Formula & Symmetry & Method & Remark & Result \\
\hline
KTaS3 & Cmc2_1 & r²SCAN & - & density 3.75 g/cm³; energy above competing phases -22 meV/atom; cohesive energy 4.85 eV/atom \\
Zr3CN & R3m & GGA-PBE & doubtful: it includes the strain energy of another functional's geometry & formation energy -1.12 eV per atom \\